WC run on CrN (space group I4/mmm) finished: total spin moment = 0.00 μB per formula unit
PBE run on Ga₂Co₆Mn₃Sb (space group P3̄m1) (remark: another spin order may be lower) finished: total spin moment = 14.11 μB per formula unit
PBEsol run on Ce₂AsCl₂I (space group P4mm) (remark: another spin order may be lower) finished: total spin moment = 1.80 μB per formula unit
PBEsol run on CrCuO₂ (space group P6₃/mmc) (remark: other calculations of this phase find no net moment) finished: total spin moment = 3.0 μB per formula unit
r2SCAN run on Sc5AsS6 (space group P-1) finished: total spin moment = 0.00 μB per formula unit
r2SCAN+U run on NbTiO₄ (space group C2/m) finished: total spin moment = 0.00 μB per formula unit
r2SCAN+rVV10 run on α-Nb₃Br₈ finished: total spin moment = 0.00 μB per formula unit
PBEsol run on SnW₅Ta₆Sb (space group P4mm) finished: total spin moment = 0.00 μB per formula unit